Computed values

Crystal, Space group, Case, Method, Result
α-Ti3AlC2(0001) covered by hexagonal Hf(0001), -, -, r²SCAN+rVV10, work of separation 4.39 J/m²; closest atomic contact across the interface 3.15 Å; Φ(Hf) − Φ(Ti3AlC2) -0.07 eV
monoclinic Nb2 Pt1 S4 Se2, "C2/m, #12", "+2.4% (010) biaxial strain, out-of-plane dimension fixed", GFN1-xTB (tight binding), electronic density of states near the Fermi level (within about 0.2 eV) 0.310 states/eV per atom
chalcopyrite ZnSiAs2, I-42d, "O on As's site, in the growth that favours it most", r²SCAN with HSE06 band edges, E_form (E_F at midgap) 2.52 eV
SrPdPt2, R-3m, -, DFT (r2SCAN), shortest Pd–Pt bond length 2.70 Å; shortest Sr–Pt bond length 3.13 Å; shortest Sr–Pd bond length 3.15 Å